Simulation summary

Q: What does r2SCAN+rVV10 give for orthorhombic ZnHgTe2 (space group Pmc2_1)?
A: The non-polar reference's energy above the crystal is 193 meV/atom.

Task: estimate the DFT-r2SCAN result for monoclinic Mo3Na2Te3O16 (space group C2).
Answer: non-polar reference's energy above the crystal 523 meV/atom